Simulation summary

Q: What does a learned potential, harmonic, at constant volume, on a structure that the potential relaxed and DFT didn't give for SrP (space group P-62m)?
A: The harmonic phonon heat capacity at 298 K calculated with a machine-learned potential is 46.4 J/(mol K).

Task: estimate the PET-MAD, harmonic, at constant volume, on a structure that the potential relaxed and DFT didn't result for NiCu4P2 (space group Cmcm).
Answer: harmonic phonon heat capacity at 298 K calculated with a machine-learned potential 161.0 J/(mol K)

Q: What does a learned potential, harmonic, at constant volume, without any electrons' part, on a structure that the potential relaxed and DFT didn't give for LaAg8Al4 (space group I4/mcm) (element: La)?
A: The harmonic phonon heat capacity at 298 K calculated with a machine-learned potential is 308 J/(mol K).

Task: estimate the a learned potential, harmonic, at constant volume, without any electrons' part, on a structure that the potential relaxed and DFT didn't result for Li<sub>2</sub>Sn<sub>2</sub>Te<sub>3</sub> (space group R-3m) (element: Sn).
Answer: harmonic phonon heat capacity at 298 K calculated with a machine-learned potential 165.9 J/(mol K)

Q: What does PET-OMat, harmonic, at constant volume, on a structure that the potential relaxed and DFT didn't give for Bi2CoSnO6 (space group C2/c)?
A: The harmonic phonon heat capacity at 298 K calculated with a machine-learned potential is 209 J/(mol K).

Q: What does PET-MAD, harmonic, at constant volume, on a structure that the potential relaxed and DFT didn't give for O<sub>5</sub>SiSnZn (space group P-1)?
A: The harmonic phonon heat capacity at 298 K calculated with a machine-learned potential is 139.2 J/(mol K).

Task: estimate the PET-MAD, harmonic, at constant volume, on a structure that the potential relaxed and DFT didn't result for Ir2MoO7 (space group P21/c).
Answer: harmonic phonon heat capacity at 298 K calculated with a machine-learned potential 180 J/(mol K)

Q: What does PET-OMat, harmonic, at constant volume, on a structure that the potential relaxed and DFT didn't give for GeNiO<sub>6</sub>W (space group Pbcn)?
A: The harmonic phonon heat capacity at 298 K calculated with a machine-learned potential is 165.6 J/(mol K).

Q: What does PET-MAD, harmonic, at constant volume, on a structure that the potential relaxed and DFT didn't give for B<sub>2</sub>CoO<sub>6</sub>Y (space group P2<sub>1</sub>2<sub>1</sub>2<sub>1</sub>)?
A: The harmonic phonon heat capacity at 298 K calculated with a machine-learned potential is 148 J/(mol K).

Q: What does PET-MAD, harmonic, at constant volume, on a structure that the potential relaxed and DFT didn't give for Ga<sub>2</sub>N<sub>3</sub>Sc (space group Imm2)?
A: The harmonic phonon heat capacity at 298 K calculated with a machine-learned potential is 108.6 J/(mol K).

Q: What does PET-OMat, harmonic, at constant volume, on a structure that the potential relaxed and DFT didn't give for O<sub>7</sub>Ru<sub>2</sub>V (space group P2/c)?
A: The harmonic phonon heat capacity at 298 K calculated with a machine-learned potential is 185 J/(mol K).

Task: estimate the a learned potential, harmonic, at constant volume, without any electrons' part, on a structure that the potential relaxed and DFT didn't result for Ba<sub>2</sub>Ir<sub>2</sub>O<sub>9</sub>Sr (space group P6<sub>3</sub>/mmc).
Answer: harmonic phonon heat capacity at 298 K calculated with a machine-learned potential 279 J/(mol K)

Q: What does a learned potential, harmonic, at constant volume, without any electrons' part, on a structure that the potential relaxed and DFT didn't give for Y5AlSi6O21 (space group C2)?
A: The harmonic phonon heat capacity at 298 K calculated with a machine-learned potential is 548 J/(mol K).

Task: estimate the a learned potential, harmonic, at constant volume, without any electrons' part, on a structure that the potential relaxed and DFT didn't result for DyO<sub>6</sub>SbTi (space group P312).
Answer: harmonic phonon heat capacity at 298 K calculated with a machine-learned potential 165.6 J/(mol K)

Task: estimate the PET-MAD, harmonic, at constant volume, on a structure that the potential relaxed and DFT didn't result for GeTa2Te6 (space group P1).
Answer: harmonic phonon heat capacity at 298 K calculated with a machine-learned potential 217.8 J/(mol K)

Task: estimate the a learned potential, harmonic, at constant volume, on a structure that the potential relaxed and DFT didn't result for AlF<sub>12</sub>Mn<sub>2</sub>Na<sub>5</sub> (space group P2<sub>1</sub>/c).
Answer: harmonic phonon heat capacity at 298 K calculated with a machine-learned potential 428 J/(mol K)